Task: estimate the r2SCAN+rVV10 result for C10H21NO3 (P21).
Answer: hole mass (along b) 43 m_e and hole mass (at 10° from [101]) 48 m_e

Task: estimate the r2SCAN+U+rVV10 shifted to the HSE06 gap result for RbCaMnBr5 (C2/c).
Answer: refractive index at 589 nm (at 12° from a) 1.74, refractive index at 589 nm (along b) 1.75 and refractive index at 589 nm (at 10° from c) 1.77

Task: estimate the vdW-DF-cx result for Au$_3$Pt$_4$Si (No. 123) (at 9 GPa).
Answer: calculated band gap 0.00 eV

Task: estimate the r2SCAN meta-GGA result for IrZn3 (P63/mmc).
Answer: resistivity times mean free path along worst axis 12.6 ×10⁻¹⁶ Ω m²

Q: What does GW (G0W0@r2SCAN) give for BaCaSi (No. 62)?
A: The calculated least direct gap is 0.73 eV, the quasiparticle weight at valence top is 0.70, the quasiparticle weight at conduction bottom is 0.73, the calculated band gap with spin-orbit coupling is 0.73 eV and the calculated least direct gap with spin-orbit coupling is 0.73 eV.

Task: estimate the r2SCAN meta-GGA result for Ti4AlGe7 (I-4m2).
Answer: interband ε2 (0.5 eV) 34, interband ε2 (0.75 eV) 41, interband ε2 (1 eV) 39, interband ε2 (1.25 eV) 32, interband ε2 (1.5 eV) 28 and interband ε2 (2 eV) 28

Q: What does r2SCAN meta-GGA give for Cu$_7$Pb (No. 225)?
A: The volume is 13.3 Å³/atom.

Q: What does r2SCAN meta-GGA give for HoAu$_2$Si$_2$ (No. 139)?
A: The mean interband ε2 from 800 to 2500 nm is 24.

Q: What does the RPA on formation and cohesion (on r2SCAN's orbitals) give for Sc$_6$Co$_2$Ge (No. 71)?
A: The cohesive energy by the RPA is 4.39 eV per atom.

Task: estimate the r2SCAN meta-GGA result for La$_{12}$Co$_6$Cu (No. 204).
Answer: density 6.70 g/cm³, energy above competing phases 92 meV/atom, cohesive energy 4.16 eV/atom and states at Fermi level 0.90 per eV per atom

Task: estimate the r2SCAN+rVV10 result for SbP5 (Cm).
Answer: vibrational free energy (50 K) 46 meV/atom, vibrational free energy (100 K) 42 meV/atom, vibrational free energy (200 K) 27 meV/atom, vibrational free energy (600 K) -112 meV/atom and vibrational free energy (1000 K) -323 meV/atom

Q: What does r2SCAN+rVV10 give for Rb$_2$ScGaBr$_6$ (No. 148)?
A: The quadrupole coupling size (Sc) is 1.49 MHz, the highest NQR line (Sc) is 0.319 MHz, the field gradient Vzz (Ga) is 0.73 ×10²¹ V/m², the field gradient's asymmetry (Ga) is 0.00, the quadrupole coupling size (Ga) is 3.03 MHz and the highest NQR line (Ga) is 1.52 MHz.

Q: What does r2SCAN meta-GGA give for SrCm2F8 (C2/m)?
A: The net moment is 0.00 μB per formula unit.

Task: estimate the r2SCAN meta-GGA result for ZnSc2Se4 (Fd-3m).
Answer: field gradient Vzz (Zn) 0.00 ×10²¹ V/m², field gradient Vzz (Sc) 0.77 ×10²¹ V/m², field gradient's asymmetry (Sc) 0.00, quadrupole coupling size (Sc) 4.08 MHz, highest NQR line (Sc) 0.874 MHz and field gradient Vzz (Se) 12.1 ×10²¹ V/m²

Q: What does r2SCAN meta-GGA give for Mg$_2$Zn$_{16}$Ga (No. 160)?
A: The width of hyperbolic range is 0.00 eV and the mean interband ε2 from 800 to 2500 nm is 86.

Q: What does HSE06 hybrid DFT give for H$_{\mathrm{i}}$ in alpha-ZrI$_2$?
A: The transition level above valence band (+1/0) is 0.30 eV and the transition level below conduction band (+1/0) is 0.36 eV.